Simulation summary

formula, symmetry, functional, result
BiCuO2 (bismuth copper oxide), "C2/m, monoclinic", DFT-r2SCAN, bulk modulus K 53 GPa
CaScNi2Si4, Amm2, DFT-r2SCAN, plasma energy ħω_p 4.74 eV; √⟨v_F²⟩ 6.39 ×10⁵ m/s; figure of merit ρ0λ 14.4 ×10⁻¹⁶ Ω m²; lowest free-carrier plasma energy 3.50 eV; Drude plasma energy (maximum over directions) 5.51 eV; product of resistivity and electron mean free path along the most favourable axis 10.3 ×10⁻¹⁶ Ω m²